| formula | space group | system | method | electron band mass [m0] |
|---|---|---|---|---|
| V4O3F5 | Cm | - | r2SCAN+U | 1.90 |
| CdNp4O12 | P-1 | - | r²SCAN | 5.40 |
| FrBH4 | F-43m | - | r²SCAN | 0.64 |
| Ge2SeTe | - | atomically thin sheet, uniaxially strained by +3% along a shortest lattice vector, transverse dimensions unchanged | MS0 | 0.11 |